Simulation summary

Calculations on monoclinic Mg$_{3}$MnScN$_{4}$ (P2$_{1}$/m) with HSE06 hybrid DFT yield a unit cell volume of 418.7 Å³ and a number of formula units Z of 4.
With GGA-PBE, we obtain for rhombohedral ordered Sc$_{0.6}$Ga$_{0.2}$Al$_{0.2}$N (R3m) a unit cell volume (hexagonal axes, 30 atoms) of 315.9 Å³.
Calculations on cubic Rh$_{2}$PdSn (Fm$\bar{3}$m) with GGA-PBEsol yield a volume of the unit cell of 243.7 Å³ and a number of formula units Z of 4.
With GGA-PBE, we obtain for cubic ThPd$_{3}$ (Pm$\bar{3}$m) a volume of the conventional unit cell of 75.28 Å³ and a number of atoms in the cell of 4.